CaAg2Se2 (space group P-3m1) was studied in PBEsol+D3(BJ), where its cell volume (Z = 1) equals 108.2 Å³ and its volume per atom equals 21.65 Å³.
Ag5Pd3 (space group P2/m) was studied in MACE-MPA-0 (machine-learned potential), where its cell volume (Z = 1) equals 135.2 Å³.
Ba7CaO32Sr8 (space group P1) was studied in r²SCAN0, where its unit cell volume equals 733.4 Å³ and its number of formula units Z equals 1.
trigonal BaSi2 (space group P-3m1) was studied in GAM (remark: doubtful), where its volume of the conventional unit cell (3 atoms) equals 73.48 Å³.
Nb3Pt8Zr (space group Immm) was studied in HSE06, where its unit cell volume equals 392.6 Å³, its number of formula units Z equals 2 and its volume per atom equals 16.36 Å³.
Within PBEsol, NbPt6Zr (space group P4/mmm) is found to have a unit cell volume of 125.6 Å³ and a number of formula units Z of 1.
Ga3Ni2Sr (space group P6/mmm) was studied in MS0, where its cell volume V (6 atoms) equals 100.7 Å³ and its volume per atom equals 16.79 Å³.
Within rSCAN, wurtzite AlSb (space group P63mc) is found to have a unit cell volume (Z = 2) of 117.6 Å³.
Within GFN1-xTB (tight binding), Al2As3In (space group P3m1) is found to have a volume of the unit cell (6 atoms) of 138.8 Å³.
Within MACE-MPA-0+D3(BJ) (machine-learned potential), MoSe2Te2W (space group P3m1) is found to have a volume of the unit cell of 134.1 Å³, a number of formula units Z of 1 and a volume per atom of 22.34 Å³.
N5ScY4 (space group C2/m) was studied in r²SCAN+rVV10, where its volume of the unit cell equals 278.6 Å³ and its number of formula units Z equals 2.
Within HSE06, Al2C2NbTi3 (space group P3m1) is found to have a unit cell volume (8 atoms) of 110.7 Å³.